{"formula": "SrBiCoRuO6", "sg": "Pc", "xc": "r2SCAN+U", "maximum sphere-projected spin moment [μB]": 2.59, "altermagnetic stabilisation energy, min E_other − min EAM [meV per magnetic atom]": -7.1}
{"formula": "Mn₂CoGa", "sg": "Imm2", "xc": "r2SCAN", "maximum sphere-projected spin moment [μB]": 3.53}
{"formula": "Sr₄RuNbO₈", "sg": "Cmmm", "xc": "r2SCAN", "maximum sphere-projected spin moment [μB]": 0.60}
{"formula": "K₆Co₂O₇", "sg": "P2₁/c", "xc": "r2SCAN+U", "maximum sphere-projected spin moment [μB]": 2.91, "altermagnetic stabilisation energy, min E_other − min EAM [meV per magnetic atom]": -150}
{"formula": "CeNiC₂", "sg": "Amm2", "xc": "r2SCAN", "maximum sphere-projected spin moment [μB]": 0.76}
{"formula": "PdGaF₅", "sg": "Immm", "xc": "r2SCAN", "maximum sphere-projected spin moment [μB]": 1.41}
{"formula": "YCrOSe₂", "sg": "C2/m", "xc": "r2SCAN", "maximum sphere-projected spin moment [μB]": 2.88}
{"formula": "AgHgUBr6", "sg": "P-31c", "xc": "r2SCAN+rVV10", "maximum sphere-projected spin moment [μB]": 2.55}
{"formula": "In₂CrWO₈", "sg": "Cmmm", "xc": "r2SCAN+U", "maximum sphere-projected spin moment [μB]": 1.77}
{"formula": "Cs₂K₂OsO₄", "sg": "C2/m", "xc": "r2SCAN", "maximum sphere-projected spin moment [μB]": 0.81}
{"formula": "NiPt3O6", "sg": "Cmmm", "xc": "r2SCAN+U", "maximum sphere-projected spin moment [μB]": 1.73}
{"formula": "VCoRuIr", "sg": "Pmmm", "xc": "r2SCAN", "maximum sphere-projected spin moment [μB]": 1.28}
{"formula": "FeZnSb₂", "sg": "P-3m1", "xc": "r2SCAN", "maximum sphere-projected spin moment [μB]": 2.55}
{"formula": "TaFeZn", "sg": "R-3m", "xc": "r2SCAN", "maximum sphere-projected spin moment [μB]": 2.28, "altermagnetic stabilisation energy, min E_other − min EAM [meV per magnetic atom]": -252}
{"formula": "Nb₂Fe₃Zn", "sg": "R-3m", "xc": "r2SCAN", "maximum sphere-projected spin moment [μB]": 2.39}
{"formula": "CrCo4Al5", "sg": "P4/mmm", "xc": "r2SCAN", "maximum sphere-projected spin moment [μB]": 3.22}
{"formula": "LiLa₂IrO₆", "sg": "P2₁/c", "xc": "r2SCAN", "maximum sphere-projected spin moment [μB]": 0.80, "altermagnetic stabilisation energy, min E_other − min EAM [meV per magnetic atom]": -21}
{"formula": "RbCuAmS₃", "sg": "Cmcm", "xc": "r2SCAN+rVV10", "maximum sphere-projected spin moment [μB]": 5.57, "altermagnetic stabilisation energy, min E_other − min EAM [meV per magnetic atom]": -139}
{"formula": "Ba₄YMo₃O₁₂", "sg": "Immm", "xc": "r2SCAN+U", "maximum sphere-projected spin moment [μB]": 1.00}
{"formula": "LaMnZr₂N₄", "sg": "Cmcm", "xc": "r2SCAN", "maximum sphere-projected spin moment [μB]": 2.92}
{"formula": "MgFeP₂O₇", "sg": "P-1", "xc": "r2SCAN+U", "maximum sphere-projected spin moment [μB]": 3.39}
{"formula": "SrCoTaO₅", "sg": "C2/c", "xc": "r2SCAN+U", "maximum sphere-projected spin moment [μB]": 2.85}
{"formula": "Sc3Co2Zn9", "sg": "Immm", "xc": "r2SCAN", "maximum sphere-projected spin moment [μB]": 1.42}
{"formula": "La₂NiGeO₆", "sg": "P2₁/c", "xc": "r2SCAN+U", "maximum sphere-projected spin moment [μB]": 1.70, "altermagnetic stabilisation energy, min E_other − min EAM [meV per magnetic atom]": -1.2}
{"formula": "Ag₂Sc₂USe₆", "sg": "C2/m", "xc": "r2SCAN+rVV10", "maximum sphere-projected spin moment [μB]": 2.00}
{"formula": "CuMgPtO₄", "sg": "Imma", "xc": "r2SCAN+U", "maximum sphere-projected spin moment [μB]": 0.66}
{"formula": "Ce2Sn5", "sg": "Cmmm", "xc": "r2SCAN", "maximum sphere-projected spin moment [μB]": 0.99}
{"formula": "eveite Mn₂(AsO₄)(OH)", "xc": "r2SCAN+U", "maximum sphere-projected spin moment [μB]": 4.25, "altermagnetic stabilisation energy, min E_other − min EAM [meV per magnetic atom]": -3.7}
{"formula": "CeOsSi₃", "sg": "I4mm", "xc": "r2SCAN", "maximum sphere-projected spin moment [μB]": 0.67}
{"formula": "YFe4B4", "sg": "P42/n", "xc": "r2SCAN", "maximum sphere-projected spin moment [μB]": 1.73, "altermagnetic stabilisation energy, min E_other − min EAM [meV per magnetic atom]": -77}
{"formula": "AuGe(PO₄)₂", "sg": "C2/m", "xc": "r2SCAN", "maximum sphere-projected spin moment [μB]": 0.43}
{"formula": "Rb₆CuSi₂O₈", "sg": "P-1", "xc": "r2SCAN+U", "maximum sphere-projected spin moment [μB]": 0.62}